Simulation summary

Formula	Space group	System	Method	Remark	Result
β-Ga2O3(010) with an AuCu overlayer	-	-	DFT-r2SCAN	-	energy per unit interface area 1.85 J m-2
Ta2RhPt	Cmmm	-	DFT-r2SCAN	-	formation energy from the elements -0.61 eV/atom
tetragonal Na3PS4	-	-	DFT-r2SCAN	-	average atomic basin volume of sodium from Bader analysis 9.9 Å^3; average atomic basin volume of phosphorus from Bader analysis 10.3 Å^3; average atomic basin volume of sulfur from Bader analysis 32.7 Å^3
BaTiF6	R-3m	+1.2% uniaxial strain along [11-20]	DFT-PBEsol	-	atomic volume 14.2 A^3/atom
tetragonal FrNa2TaSe4	No. 121	-	r2SCAN+rVV10	-	electron eff. mass (ab plane) 1.3 m_0; electron effective mass m_e* along the c direction 0.83 m_0
bixbyite In2O3	-	Sn–C defect pair (Sn_In–C_O)	DFT-HSE06	C_O–Sn_In(+7) has rearranged away from the named sites; C_O–Sn_In(+7) may not be converged; C_O(+6) may not be converged	association energy for C_O⁶⁺ + Sn_In⁺ → (C_O-Sn_In)⁷⁺ (positive if bound) -2.36 eV
orthorhombic VW2	No. 69	-	DFT-r2SCAN	-	EFG V_zz (V) -1.18 ×10²¹ V/m²; electric field gradient asymmetry η at the vanadium nucleus 0.82; magnitude of C_Q(V) 1.48 MHz; maximum vanadium nuclear quadrupole resonance (NQR) frequency 0.294 MHz; EFG V_zz (W) 3.71 ×10²¹ V/m²; electric field gradient asymmetry η at the tungsten nucleus 0.87
monoclinic Ti2S3	No. 12	-	DFT-r2SCAN	-	shortest Ti–S bond length 2.40 Å
monoclinic Zr2Sn3Se10	No. 12	+1.6% uniaxial strain along [010]	r2SCAN+D3(BJ)	-	strain energy per atom 2.094 meV/atom; stress along the uniaxial loading direction (positive for tension) 1.608 GPa
Pmc21 AlGaN2(100) [wurtzite (11-20)] contacted by R-3m B13C2(01-12)	-	-	r2SCAN+rVV10 with HSE06 band edges	this method failed a lab check: a barrier's change between two metals on one substrate	φ_Bn 1.85 eV; φ_Bp 2.53 eV
tetragonal Ni7GaGe2	No. 139	-	DFT-r2SCAN	-	theoretical E_g 0.00 eV
monoclinic RhGe13Si17P	No. 6	-	DFT-r2SCAN	-	Si 3p electron count per atom (filled states) 2.7; band center ε_3p − E_F of occupied Si states -4.14 eV; P 3p electron count per atom (filled states) 3.5; band center ε_3p − E_F of occupied P states -4.43 eV
Fm-3m Ag(110) on Pbam Bi2Al4O9(100)	-	-	r2SCAN+rVV10	this method failed a lab check: work of separation	work of separation 0.85 J m-2
orthorhombic Y2AlSi	No. 38	-	DFT-r2SCAN	-	modulus of rigidity 56.9 GPa; modulus of elasticity in tension 138 GPa; Poisson ratio (ν) 0.21; crystal density 4.12 g cm⁻³; bulk modulus 78.6 GPa; universal elastic anisotropy (A_U) 0.37
monoclinic YMn3Ga9	No. 12	-	HISS	-	magnetic moment 0.74 μB/atom
trigonal BaPdPt2Si2	No. 164	-	DFT-r2SCAN	-	real part of the dielectric function at 633 nm -0.12; ε_2 at 633 nm 12